Simulation summary

r2SCAN predicts that YFeNi [Imma] has a magnetisation of 0.56 T and a spin polarisation at Fermi level of -31 %.